Simulation summary

| Compound | Symmetry | Theory | Convex hull distance ΔE<sub>hull</sub> [meV atom⁻¹] | Cohesive energy per atom [eV/atom] | Total density of states (TDOS) at E<sub>F</sub> [per eV per atom] | γ<sub>bare</sub> [mJ/(mol K²)] | Density [g cm⁻³] |
|---|---|---|---|---|---|---|---|
| Ca2CuZn7 | P-4m2 | r2SCAN | 49 | 2.05 | 0.48 | 11.3 | 5.50 |